rhombohedral K$_5$CuSb$_2$ [#166]; r2SCAN+rVV10; elastic constant C$_{11}$ 35.6 GPa; elastic constant C$_{12}$ 13.8 GPa; elastic constant C$_{13}$ 4.4 GPa; elastic constant C$_{33}$ 49.8 GPa; elastic constant C$_{44}$ 1.7 GPa; elastic constant C$_{14}$ 2.2 GPa
SnSi4Ge5 [Imm2]; LDA (remark: doubtful: the gap is so narrow that the bands may be inverted); average electron effective mass 0.26 mₑ
orthorhombic CsLiTiSe$_3$ [#63]; r2SCAN+rVV10; average electron effective mass 0.77 mₑ
trigonal Ca$_3$Ga$_3$NbSi$_2$O$_{14}$ [#150]; r2SCAN; K$_0$ 111 GPa
orthorhombic Ir$_3$Au$_2$In$_8$ [#65]; r2SCAN; Drude plasma frequency 4.74 eV; rms electron group velocity at E$_F$ 7.84 ×10⁵ m/s; electrical resistivity times electron MFP 18.2 ×10⁻¹⁶ Ω m²; minimum plasma energy ħω_p 4.51 eV; max. plasma freq. 5.03 eV; figure of merit ρλ along the optimal transport axis 16.0 ×10⁻¹⁶ Ω m²
monoclinic Sr$_6$Y$_2$Al$_4$O$_{15}$ [#5], Mg-for-Al substitution, growth environment most conducive to this defect, lattice site 4c (0.19, 0.05, 0.76); r2SCAN with HSE06 band edges; E$_{form}$ at the VBM (q = +1) 1.00 eV; E$_{form}$ at the VBM (q = 0) 1.71 eV; E$_{form}$ at the VBM (q = -1) 3.05 eV
orthorhombic Sr$_{28}$In$_{11}$ [#44]; r2SCAN; density 3.83 g/cm3
AlVMoO7 [Pnma], holes; HSE06 + spin-orbit coupling; Seebeck coefficient (1e+18 cm⁻³ doping, 900 K) 816 uV/K; Seebeck coefficient (1e+19 cm⁻³ doping, 900 K) 618 uV/K; Seebeck coefficient (1e+20 cm⁻³ doping, 900 K) 420 uV/K; Seebeck coefficient (1e+21 cm⁻³ doping, 900 K) 227 uV/K
hexagonal HfZr$_2$Zn$_6$ [#191]; r2SCAN; principal EFG component V$_{zz}$ at the Hf site -29.5 ×10²¹ V/m²; EFG asymmetry parameter η at the Hf site 0.00; absolute value of the nuclear quadrupole coupling constant of hafnium 2402 MHz; highest NQR transition frequency for Hf 515 MHz; principal EFG component V$_{zz}$ at the Zr site -11.9 ×10²¹ V/m²; EFG asymmetry parameter η at the Zr site 0.00
rhombohedral CaSi(BO$_3$)$_2$ [#148]; r2SCAN; dE_g/dP 11.2 meV/GPa; computed band-gap deformation potential dE_g/d ln V -1.60 eV; computed change in the smallest direct energy gap per unit volumetric strain -0.72 eV; modulus of hydrostatic compression 143 GPa
tetragonal Ni$_4$(PO$_4$)$_3$ [#122]; r2SCAN+U; Ni 3d partial density of states at the Fermi level per eV per Ni atom 0.44; P 3p partial density of states at the Fermi level per eV per P atom 0.011; O 2p partial density of states at the Fermi level per eV per O atom 0.41
rhombohedral KEuBr$_3$ [#148]; r2SCAN+rVV10; magnetic moment per atom 1.4 Bohr magnetons per atom
orthorhombic Sc$_6$RhPd$_2$ [#71]; r2SCAN; Fermi-level density of states 0.80 per eV per atom
LiHg2I [Cmcm]; r2SCAN+rVV10; N(E$_F$) including spin-orbit coupling 0.10 per eV per atom
FrAsCl6 [C2/c]; r2SCAN+rVV10; energy separation between the two highest valence bands 0.04 eV
(100) orthorhombic Sr$_3$Al$_2$SnGe surface [#44], t$_{film}$ = 10.8 Å; r2SCAN; DOS within ~0.2 eV of E$_F$ 0.642 states/eV per atom
tetragonal Cs$_2$PbBr$_2$F$_2$ [#139]; r2SCAN+rVV10 shifted to the HSE06 gap; n$_o$(589 nm) 1.78; refractive index for 589 nm light polarised parallel to the c-axis 1.97
hcp Ru [P63/mmc], +3% uniaxial strain along [0001], other dimensions held; N12; lowest zone-center optical phonon frequency (negative if imaginary) 178.7 cm^-1
orthorhombic Ag$_2$BiGaS$_4$ [#31]; HSE06; computed smallest direct band-gap energy E$_g$,dir 2.19 eV; computed band gap with SOC 1.63 eV; computed minimum vertical band gap in the presence of SOC 1.82 eV
monoclinic Y$_2$MgZrO$_6$ [#14]; r2SCAN; energy above hull (E$_{hull}$) 51 meV/atom; cohesive energy E$_c$ 6.89 eV per atom; density 5.30 g/cm3
Y3Fe7Ga2 [R-3m]; r2SCAN; logarithmic volume derivative of the magnetic moment 0.83; modulus of hydrostatic compression 99.9 GPa
hexagonal Sc$_6$CoBi$_2$ [#189]; r2SCAN; R(450 nm) 43 %; R(550 nm) 43 %; R(633 nm) 47 %; R(650 nm) 47 %
MoCoB2 [Pnma], (001) surface, no spin; PBEsol; γ$_{surf}$ 2.9 J/m^2
monoclinic NbPt$_2$Se$_4$Te$_2$ [#8]; r2SCAN+rVV10; unit-cell edge length a 19.12 angstrom; b-axis length 3.704 angstrom; c-axis lattice parameter 6.051 angstrom; density 8.174 g/cm3; mean nearest-neighbour (NN) spacing 2.549 angstrom; β angle of the conventional unit cell 91.68 deg